We ran EAM (force field) on the (100) surface of tetragonal Pd₈Ag intermetallic in I4/mmm (8.3 Å film) and found that its surface energy is 1.78 J m-2. When the rhombohedral KBa₃Ir₂NbO₁₂ (112̄0) surface in R3m is calculated with r²SCAN, the surface energy is 1.02 J m-2. We ran r²SCAN on the tetragonal lutetium tantalum oxide LuTaO₄ (001) surface in I4₁/a (top layer 2 O, then LuTa) and found that its surface energy is 1.09 J m-2. When the (010) surface of Mo3GeSi5 in Imm2 (9.6 Å film) is calculated with r²SCAN, the surface energy is 2.90 J m-2. When the (011) surface of CsK2LiGe2Si2 in P212121 is calculated with r²SCAN (remark: perhaps lowered by a distortion), the surface energy is 0.33 J m-2. When the hexagonal scandium indium nitride Sc₃InN₂ (101̄1) surface in P6₃/mmc is calculated with r2SCAN+rVV10, the surface energy is 1.71 J m-2. When the B19 MgCd (100) surface is calculated with r²SCAN, the surface energy is 0.58 J m-2. We ran vdW-DF-cx on the (10-10) surface of TaIrCo in P63/mmc (11.0 Å film) (remark: doubtful: it includes the strain energy of another functional's geometry) and found that its surface energy is 3.02 J m-2.